Calculated properties

Q: What does r²SCAN+U give for monoclinic F7VY (P2_1/c)?
A: The ratio of bulk modulus to shear modulus is 1.50, the longitudinal sound velocity is 5.23 km s⁻¹, the shear wave velocity is 3.11 km s⁻¹, the vm is 3.44 km s⁻¹, the T_Debye is 429 K and the κL,min is 1.1 W/mK.

Task: estimate the DFT-r2SCAN result for tetragonal AlCo6Ti (P4/mmm).
Answer: PDOS(EF) of titanium 3d orbitals per eV per atom of Ti 0.26, PDOS(EF) of cobalt 3d orbitals per eV per atom of Co 0.49 and PDOS(EF) of aluminum 3p orbitals per eV per atom of Al 0.24

Task: estimate the r²SCAN+rVV10 with HSE06 band edges result for R-3m NiBr2(0001) on P212121 ZnO2H2(010).
Answer: VBO (film relative to the substrate) 0.517 eV and CBO (film relative to the substrate) -1.12 eV

Q: What does HSE12s give for TaNbCo3Cu (R3m)?
A: The lowest ω_opt(Γ) (< 0 if imaginary) is 97.71 cm^-1.